Simulation summary

Within PBEsol+DMFT, SrPd3Cu2 (P6/mmm) (on the lattice of SrPd3Au2) is found to have a Sommerfeld coefficient of 4.914 mJ/(mol K²).
Within r2SCAN+U, Fe2TiO4 (iron orthotitanate) (C2/c) is found to have a CV at 50 K of 18.9 J/(mol K), a CV at 100 K of 53.9 J/(mol K), a CV at 200 K of 109.2 J/(mol K), a CV at 298 K of 137.2 J/(mol K), a CV at 600 K of 163.8 J/(mol K) and a CV at 1000 K of 170.1 J/(mol K). When Fe2TiO4 (titanomagnetite, Fd-3m) is measured, the heat capacity is 142.3 J/(mol K) (298 K).